Simulation summary

Nb$_2$MoVS$_8$ (space group Pmm2), neutral sulfur vacancy (Vac$_{\mathrm{S}}$) (next to 1 Mo and 2 Nb), 24-atom supercell, referenced to the pure elements
functional: DFT-r2SCAN
remark: doubtful: it includes the strain energy of another functional's geometry
ΔE$_f$: 2.84 eV

K$_2$TlCl$_3$ (space group Immm), neutral antisite thallium on the potassium sublattice (Tl$_{\mathrm{K}}$), 30-atom supercell, referenced to the pure elements
functional: r²SCAN+rVV10
ΔE$_f$: 2.22 eV

Lu$_5$Si$_3$O (space group Fmmm), neutral oxygen vacancy (V$_{\mathrm{O}}$), 36-atom supercell, referenced to the pure elements
functional: MACE-MPA-0 (machine-learned potential)
ΔE$_f$: 6.48 eV

Nb$_2$AuC (space group R$\bar{3}$m), neutral gold vacancy (V$_{\mathrm{Au}}$), 28-atom supercell, referenced to the pure elements
functional: DFT-r2SCAN
ΔE$_f$: 2.02 eV

Sr2CuFeO3S (space group P4/nmm), neutral O vacancy, site 4f at 0.75 0.25 0.29, O-rich
functional: DFT-r2SCAN
ΔE$_f$: 4.61 eV

Pd2SnTe3Se3 (space group Cm), neutral Te vacancy (5-fold site), 27-atom cell, from the pure elements
functional: DFT-r2SCAN
remark: doubtful: it includes the strain energy of another functional's geometry
ΔE$_f$: 0.27 eV

Cd$_7$HgS$_7$Se (space group Cm), neutral cadmium vacancy (V$_{\mathrm{Cd}}$) (site 2 of 5), 32-atom supercell, referenced to the pure elements
functional: DFT (LDA)
remark: doubtful: it includes the strain energy of another functional's geometry
ΔE$_f$: 4.00 eV

Ti2Rh6B (space group Fm-3m), neutral B-on-Rh antisite, 36-atom cell, from the pure elements
functional: MACE-MPA-0 (machine-learned potential)
ΔE$_f$: 1.08 eV

Ca$_3$SbBr$_3$ (space group Pm$\bar{3}$m), neutral bromine vacancy (V$_{\mathrm{Br}}$), 28-atom supercell, referenced to the pure elements
functional: DFT-r2SCAN
ΔE$_f$: 4.52 eV

RhPt2Ga2 (space group P-3m1), neutral Ga-on-Pt antisite, 45-atom cell, from the pure elements
functional: DFT-HSE06
remark: doubtful: it includes the strain energy of another functional's geometry
ΔE$_f$: 1.62 eV

La3Y2Sn3 (space group P63/mcm), neutral Y vacancy, 32-atom cell, from the pure elements
functional: DFT-PBEsol
ΔE$_f$: 1.96 eV

Hg$_2$SnGeAs$_4$ (space group I$\bar{4}$), neutral germanium vacancy (V$_{\mathrm{Ge}}$), 32-atom supercell, referenced to the pure elements
functional: DFT-HSE06
remark: doubtful: it includes the strain energy of another functional's geometry
ΔE$_f$: 2.05 eV

AuSnTe (space group P2$_1$3), neutral tellurium vacancy (V$_{\mathrm{Te}}$), Te-rich
functional: r²SCAN+rVV10
ΔE$_f$: 1.50 eV

Sc$_5$Pd$_2$As (space group Fmmm), neutral antisite palladium on the scandium sublattice (Pd$_{\mathrm{Sc}}$) (11-fold site), 32-atom supercell, referenced to the pure elements
functional: DFT-HSE06
remark: doubtful: it includes the strain energy of another functional's geometry
ΔE$_f$: 0.02 eV

Ta$_2$NbVO$_{10}$ (space group Amm2), neutral vanadium self-interstitial, 28-atom supercell, referenced to the pure elements
functional: OFR2
remark: doubtful: it includes the strain energy of another functional's geometry
ΔE$_f$: -1.24 eV

WMo2VTe8 (space group P-6m2), neutral Mo interstitial, 36-atom cell, from the pure elements
functional: MACE-MPA-0 (machine-learned potential)
remark: doubtful: it includes the strain energy of another functional's geometry
ΔE$_f$: 1.18 eV

MnFeGa$_2$ (space group P4/mmm), neutral antisite gallium on the manganese sublattice (Ga$_{\mathrm{Mn}}$), 32-atom supercell, referenced to the pure elements
functional: PET-OMat-S (machine-learned potential)
ΔE$_f$: 1.04 eV

BaPd$_3$Ge (space group Imma), neutral germanium vacancy (V$_{\mathrm{Ge}}$), 30-atom supercell, referenced to the pure elements
functional: DFT-r2SCAN
ΔE$_f$: 2.62 eV

Ca$_6$Au$_5$Ge (space group Cmmm), neutral gold vacancy (V$_{\mathrm{Au}}$), 2b site (0.5, 0, 0), under Au-rich conditions
functional: DFT-r2SCAN
ΔE$_f$: 1.26 eV

GaAl$_2$N$_2$As (space group P3m1), neutral nitrogen vacancy (V$_{\mathrm{N}}$) (site 1 of 4), 48-atom supercell, referenced to the pure elements
functional: DFT-HSE06
remark: doubtful: it includes the strain energy of another functional's geometry
ΔE$_f$: 2.60 eV

skutterudite SrPt$_4$Ge$_{12}$, neutral germanium vacancy (V$_{\mathrm{Ge}}$), Ge-rich
functional: DFT-r2SCAN
ΔE$_f$: 1.44 eV

AgGa7 (space group Fm-3m), neutral Ga interstitial, 32-atom cell, Ag-rich
functional: optPBE-vdW
remark: doubtful: it includes the strain energy of another functional's geometry
ΔE$_f$: 1.50 eV

Sc$_8$SnSb$_5$ (space group I$\bar{4}$), neutral argon interstitial (Ar$_{\mathrm{i}}$), 28-atom supercell, referenced to the pure elements
functional: DFT-r2SCAN
ΔE$_f$: 5.79 eV

MgZnS$_2$ (space group P$\bar{4}$m2), neutral sulfur vacancy (V$_{\mathrm{S}}$), S-rich
functional: DFT-r2SCAN
ΔE$_f$: 4.34 eV